Simulation summary

Formula  Space group  Method  Result
Ba2Mg3Ga2  C2/m  DFT-r2SCAN  cell volume V 416.8 Å³; number of formula units Z 2
RbHgBr3  C2/m  DFT-PBEsol  cell volume V (Z = 4) 721.4 Å³